Ni3Rh4 (Cm)
functional: r²SCAN
energy above the convex hull: 31 meV per atom
E_coh: 5.07 eV/atom
DOS at E_F: 1.24 per eV per atom
γ_bare: 20.44 mJ/(mol K²)
volumetric mass density: 11.09 g cm⁻³

Ba2Au3Sn6 (P-62m)
functional: r²SCAN
energy above the convex hull: 74 meV per atom
E_coh: 3.55 eV/atom
DOS at E_F: 0.33 per eV per atom
γ_bare: 8.6 mJ/(mol K²)
volumetric mass density: 8.50 g cm⁻³
E_form (SOC): -0.478 eV/atom

VWO4 (Pmn21)
functional: PBEsol+DMFT
linear specific heat coefficient γ: 22.404 mJ/(mol K²)

HfSc3Co2 (Fmm2)
functional: PBEsol+DMFT
linear specific heat coefficient γ: 21.312 mJ/(mol K²)

SrCuScTe2Se (Cmcm)
functional: r2SCAN+rVV10
Cv (T = 50 K): 64.8 J/(mol K)
Cv (T = 100 K): 114.0 J/(mol K)
Cv (T = 200 K): 139.2 J/(mol K)
Cv (T = 298 K): 144.6 J/(mol K)
Cv (T = 600 K): 148.2 J/(mol K)
Cv (T = 1000 K): 149.4 J/(mol K)

CuCrSbO6 (P4_2nm)
functional: r2SCAN+U
Cv (T = 50 K): 13.5 J/(mol K)
Cv (T = 100 K): 54.0 J/(mol K)
Cv (T = 200 K): 124.2 J/(mol K)
Cv (T = 298 K): 163.8 J/(mol K)
Cv (T = 600 K): 205.2 J/(mol K)
Cv (T = 1000 K): 216.9 J/(mol K)

CoMn5Se12 (C2/m)
functional: r2SCAN+rVV10
energy above the convex hull: 19 meV per atom
E_coh: 3.65 eV/atom
DOS at E_F: 0.28 per eV per atom
γ_bare: 11.7 mJ/(mol K²)
volumetric mass density: 5.73 g cm⁻³

YAm3N4 (Cmmm)
functional: r²SCAN
energy above the convex hull: 15 meV per atom
E_coh: 5.22 eV/atom
DOS at E_F: 0.66 per eV per atom
γ_bare: 12.40 mJ/(mol K²)
volumetric mass density: 11.81 g cm⁻³
E_form (SOC): -1.535 eV/atom